Calculated properties

tetragonal CoHf₂Ni₉ (P4/mmm, #123)
functional: r²SCAN
Co-site μ_spin magnitude (incl. SOC): 2.22 μ_B
total spin magnetization with SOC: 4.35 μB per formula unit

Cs2TeF7 (C2/c)
functional: r²SCAN
Te-site μ_spin magnitude (incl. SOC): 0.15 μ_B